First-principles data

- monoclinic Bi10Mo3O24 (space group C2), Sn substituting for Bi (SnBi), Wyckoff site 4c, atomic coordinates 0.24, 0.48, 0.81: r²SCAN with HSE06 band edges photoluminescence linewidth at room temperature for recombination of a conduction-band electron with the defect in charge state 0 0.63 eV
- monoclinic MgSn5 (space group C2/m): DFT-r2SCAN hyperbolic window width 0.00 eV, average interband ε₂ between 800 and 2500 nm 91
- Pd8Al2Se (space group P4/mmm): DFT-r2SCAN interband ε2 at 3 eV 10, interband ε2 at 5 eV 4.7
- RbDyO2 (space group R-3m), Rb on Dy's site: DFT-HSE06 (remark: further charges may be stable; 4f levels left out) (-/2-) level relative to the valence band maximum 1.19 eV, (-/2-) level's depth below the conduction band minimum 3.88 eV
- SrAu3Al2 (space group Cmcm): DFT-r2SCAN absorption cross section per particle volume (C_abs/V) for a small sphere immersed in water, 400 to 700 nm 21 μm²/μm³, absorption cross section per particle volume (C_abs/V) for a small sphere immersed in water, 700 to 1350 nm 5.9 μm²/μm³
- trigonal K14Ba2O9 (space group P-3): DFT-r2SCAN energy above the convex hull 12 meV atom⁻¹, energy of cohesion 3.07 eV/atom, ρ 2.77 g cm⁻³
- tetragonal TiNb2 (space group I4/mmm), neutral vacancy on the Ti sublattice (VTi), 27-atom simulation cell: MS0 average DOS within approximately ±0.4 eV of the Fermi level 1.431 states/eV per atom
- Nb3Ni4 (space group I4/mmm), -1.5% biaxial strain in the (110) plane: CHGNet 0.3.0 (machine-learned potential) V/N 14 Å³/atom
- BaSrHf3O8 (space group Cm): HLE17 electron band mass 1.89 m_e
- monoclinic SnVF4 (space group P2_1/c): r²SCAN+U+rVV10 calculated smallest direct band-gap energy Eg,dir 1.84 eV
- monoclinic Li2Ga2Se3Te (space group C2), constrained to the Li2Ga2S3Te lattice: SevenNet-0 (machine-learned potential) GH 10.41 GPa, Young's modulus (Voigt–Reuss–Hill average) 29.32 GPa, Voigt-Reuss-Hill Poisson ratio ν_VRH 0.409, longitudinal wave speed cL in a polycrystal 3.765 km/s, speed of sound (shear waves, polycrystal) 1.481 km/s, Debye temperature derived from elastic moduli 176.6 K
- RbAg2Cl3 (space group Immm): r²SCAN+rVV10 shifted to the HSE06 gap zero-frequency electronic refractive index 1.83, ion-clamped dielectric constant 3.36, index of refraction at 589 nm 1.87, Δn(λ → ∞) 0.084, birefringence (λ = 589 nm) 0.097, Abbe's number 30
- monoclinic MnAuBr6 (space group C2/m): r²SCAN with spin–orbit coupling MAE per unit volume 0.10 MJ/m³, MAE 0.16 meV per magnetic atom
- Na2CeNpS4 (space group P2/m): DFT-r2SCAN number of electrons in occupied 5d states per Ce atom 1.7, number of electrons in occupied 4f states per Ce atom 1.2, band center ε_4f − E_VBM of occupied Ce states -0.28 eV, number of electrons in occupied 6d states per Np atom 1.9, number of electrons in occupied 5f states per Np atom 4.2, band center ε_5f − E_VBM of occupied Np states -0.76 eV
- tetragonal KTl2NbSe4 (space group I-42m): DFT-r2SCAN lowest zone-center optical phonon frequency (negative if imaginary) 29.19 cm-1, mean high-frequency relative permittivity 6.196, isotropically averaged refractive index n(λ → ∞) 2.489, linear birefringence (e-ray index minus o-ray index) -0.352
- Au2AgSn (space group P4/mmm): DFT-r2SCAN V/N 19 Å³/atom